Computed values

Crystal	Space group	Case	Method	Remark	Result
Sc8CTe3S3	#166	-	r²SCAN	-	compression modulus 73 GPa
MgPdTeO6	#163	-	r²SCAN	-	Frohlich constant for electrons 2.38; electron polaron binding energy 157 meV; Fröhlich coupling constant α for holes 3.36; hole polaron binding energy 232 meV; effective LO phonon energy ħω_LO 64 meV
Si0.51Al0.49O0.753N0.668 glass	-	-	r2SCAN+rVV10	a learned potential made the glass	density (d) 2.973 g/cm^3; modulus of elasticity in tension 180.168 GPa; mean number of nearest neighbours around a cation 4.193; mean bond distance 1.777 Å; ΔEf -2.118 eV/atom
Al3Sn(BO3)4	#155	-	r2SCAN and HSE06	signs depend on the cell's orientation	d11 coefficient -0.1 pC/N; d14 coefficient -1.3 pC/N
NaInTa(PO4)3	#161	-	r²SCAN	-	mean net atomic charge of Na from Bader analysis 0.91 e; mean net atomic charge of In from Bader analysis 2.19 e; mean net atomic charge of Ta from Bader analysis 3.15 e; mean net atomic charge of P from Bader analysis 3.91 e; mean net atomic charge of O from Bader analysis -1.50 e
CaEuI4	#10	-	HSE	-	theoretical electronic band gap 3.07 eV
Na3MnCr3S8	#166	-	r²SCAN	-	net spin moment 0.80 μ_B/atom
C10H18CaO5	P-1	-	r2SCAN+rVV10	-	ΔE_hull 56 meV atom⁻¹; atomisation energy per atom 4.62 eV/atom; theoretical density 1.49 g/cm^3
2H-WS2	#194	Bi_S, defect formation energy minimized over growth conditions	r2SCAN+rVV10 with HSE06 band edges	-	charge-state +1 formation energy (EF at the VB maximum) 2.13 eV; charge-state 0 formation energy (EF at the VB maximum) 1.86 eV; charge-state -1 formation energy (EF at the VB maximum) 2.16 eV
HfGeN2O	#9	under biaxial strain of -1.5% in the (001) plane	ωB97X	-	theoretical Eg^dir 9.292 eV
Mg2GaSbN4	Pmn21	(110) surface, ending in GaN over MgN	r²SCAN	-	direction-averaged surface stress (tensile positive) -0.3 N/m
RbLi2P	R-3m	-	r²SCAN	-	average electron effective mass 0.27 mₑ
Zr3Pd4BiAs3	#23	-	GGA-PBEsol	-	vt (polycrystal) 2.163 km/s; θD from elastic constants 262.9 K
Y3Ru2Zn	#123	-	GGA-PBEsol	-	atomic volume 19.9 A^3/atom
ZnAl2B6	#191	constrained to the MgAl2B6 lattice	GGA-PBEsol	-	compression modulus 183 GPa
Sr2MgTeO6	#12	-	r²SCAN	-	average electron effective mass 0.46 mₑ